Calculated properties

Crystal  Space group  System  Theory  Remark  Result
MoNbTi2  F-43m  -  DFT (r2SCAN)  -  total magnetic moment per atom 0.56 μB/atom
RbAuPSeS2  C2/m  -  r²SCAN+rVV10  -  EFG tensor eigenvalue Vzz for Rb -1.91 ×10²¹ V/m²; Rb quadrupolar asymmetry parameter ηQ 0.37; absolute value of the nuclear quadrupole coupling constant of rubidium 6.15 MHz; highest zero-field quadrupole resonance frequency of the Rb nuclei 3.14 MHz; EFG tensor eigenvalue Vzz for P -1.68 ×10²¹ V/m²; P quadrupolar asymmetry parameter ηQ 0.36
Cu4Cd2SnSiS2Se6  Cm  +3% uniaxial strain along [001], other dimensions held  r²SCAN0  -  calculated minimum direct band gap 2.009 eV
zinc-blende CdTe  F-43m  Na on Cd's site next to P on Te's site  DFT (r2SCAN)  the host may rearrange around Na_Cd–P_Te(0); a lower state of Na_Cd–P_Te(0) may be missing  acceptor ionization energy (0/-1) 0.21 eV
yavapaiite-type BaMoP2O8  -  -  r²SCAN+U shifted to the HSE06 gap  -  calculated onset energy in excess of the band gap Eg 1.43 eV; direct absorption edge (α = 10 μm⁻¹) 3.82 eV; direct optical absorption coefficient α at λ = 589 nm 0.57 per μm; photovoltaic efficiency limit of a 0.5 μm film from direct optical transitions 6.1 %
NbHfCo4Si4  Cmmm  -  HISS  -  volume 12.5 Å^3/atom
AlWNbTi  P4mm  -  DFT (r2SCAN)  -  DOS(EF) (with SOC) 0.47 per eV per atom; cohesive energy Ec including the spin-orbit interaction 5.79 eV per atom
L11 PdPt  R-3m  -  DFT (r2SCAN)  -  DOS(EF) (with SOC) 1.58 per eV per atom
BiIn2Se  R-3m  -  rMS-RPBEl  -  formation energy per atom -0.11 eV per atom
C12H12CoN10O10S2  P-1  -  r²SCAN+rVV10  -  avg. Bader charge (Co) 1.40 e; avg. Bader charge (C) 0.61 e; avg. Bader charge (O) -0.89 e; avg. Bader charge (N) -0.93 e; avg. Bader charge (H) 0.17 e; avg. Bader charge (S) 3.71 e
AlGaMgTe4  I-4  -  r²SCAN+rVV10 and r²SCAN  signs depend on the cell's orientation  piezoelectric strain tensor component d14 3.2 pC/N; piezoelectric strain tensor component d15 -0.2 pC/N; piezoelectric strain tensor component d31 -0.3 pC/N; piezoelectric strain tensor component d36 5.7 pC/N
AlLiOS  Pmc2_1  -  r²SCAN shifted to the HSE06 gap  -  static refractive index n(0) 1.86; ion-clamped dielectric constant 3.45; n(589 nm) 1.89; long-wavelength birefringence 0.091; optical anisotropy Δn (589 nm) 0.102; V-number 35
ZnCoSr  Imma  -  r²SCAN+SOC  -  orbital magnetic moment of strontium with spins along the b axis 0.000 μ_B; orbital magnetic moment of cobalt with spins along the b axis 0.090 μ_B
HgCdS2  C2  +2.4% biaxial strain in the (010) plane, other dimensions held  DFT-PBEsol  -  frequency of the lowest Γ-point optical mode (negative values denote imaginary frequencies) 29.29 cm^-1
Na2Ba6Cr2Ru2O17  P63/mmc  -  DFT (r2SCAN)  -  G 40.1 GPa; Young's modulus 103 GPa; Poisson's ratio 0.28; D_calc 5.50 g/cm3; B 79.6 GPa; elastic anisotropy (universal index) 0.16
film of CaSc2O4(100) on Al4SiC4(10-10)  -  -  r²SCAN+rVV10  -  ideal work of separation 1.54 J/m^2; shortest interatomic distance across the interface 1.76 Å; dipole-induced potential shift at the interface -2.07 eV
TaMn2Ni9  P4/mmm  -  DFT (r2SCAN)  -  total magnetic moment per atom 0.93 μB/atom
RuTiGe  Ima2  electrons  HSE06+SOC  -  peak relaxation-time-normalized power factor at 600 K 0.15 ×10¹⁰ W/(m K² s); peak relaxation-time-normalized power factor at 900 K 0.96 ×10¹⁰ W/(m K² s)
FeCoF6  P-1  -  r²SCAN+U  -  saturation magnetic polarisation Js 0.12 T
Pd8Sn2As  P4/mmm  -  DFT (LDA)  -  K0 193 GPa
PtIrSr  Imma  -  DFT (r2SCAN)  -  bare conduction-electron plasma energy Ep 4.04 eV; minimum Drude plasma frequency over polarization directions 3.51 eV; lowest volume plasmon energy Ep 11.93 eV; negative of the ratio of the real to the imaginary part of the permittivity at 633 nm 0.57; solar absorptance of an opaque sample 35 %; VLT (10 nm film) 24 %
AlLa3O  Pm-3m  -  PBEsol+D3(BJ)  -  volume 23.7 Å^3/atom
Si  -  F migration by the interstitial mechanism, diamond-cubic, charge +1  RPA+ on r²SCAN's orbitals  At the lowest form or the saddle a carrier is only weakly bound, and spreads over much of the supercell; r2SCAN's gap at that k-point is only 0.23 eV in one structure, and the RPA is unsure at small gaps; not checked against measurements  migration energy barrier for 3D percolation 1.87 eV
Al3Ga2P5(11-20) surface  R3m  7.7 Å film  hybrid DFT (HSE06)  -  calculated minimum direct band gap 2.312 eV
BiSnLa4O  Cmcm  -  r²SCAN+rVV10  -  DOS(EF) (with SOC) 0.58 per eV per atom
Pt2PdYGe2  P-3m1  -  DFT (r2SCAN)  -  4s-projected electron count per Ge site in the occupied bands 1.4; barycentre of the filled part of the Ge 4s band referenced to the Fermi energy -9.65 eV; 4p-projected electron count per Ge site in the occupied bands 2.9; barycentre of the filled part of the Ge 4p band referenced to the Fermi energy -4.24 eV
calcite-type titanium(III) borate  R-3c  -  DFT (r2SCAN)  -  formation energy per atom -2.86 eV per atom
film of Bi2Se3(0001) on Ge4As2Te7(0001)  -  -  r²SCAN+rVV10  -  ideal work of separation 0.327 J/m^2; shortest interatomic distance across the interface 3.74 Å
Ir3Fe  Pm-3m  +2.25% biaxial strain in the (111) plane, other dimensions held  DFT (r2SCAN)  -  total magnetic moment per atom 0.00 μB/atom
Al8Pd4Sr  I4/mmm  -  DFT (r2SCAN)  -  optical reflectivity R at 450 nm 51 %; optical reflectivity R at 550 nm 53 %; optical reflectivity R at 633 nm 53 %; optical reflectivity R at 650 nm 54 %
Ru5NbY2B2  P4/mbm  -  DFT (r2SCAN)  -  Y 4d partial density of states at the Fermi level per eV per Y atom 0.29; Nb 4d partial density of states at the Fermi level per eV per Nb atom 0.39; Ru 4d partial density of states at the Fermi level per eV per Ru atom 0.71; B 2p partial density of states at the Fermi level per eV per B atom 0.20
Au8Ag3Sr3  Immm  -  DFT (r2SCAN)  -  worst-axis resistivity scaling figure of merit ρ0 × λ 31.5 ×10⁻¹⁶ Ω m²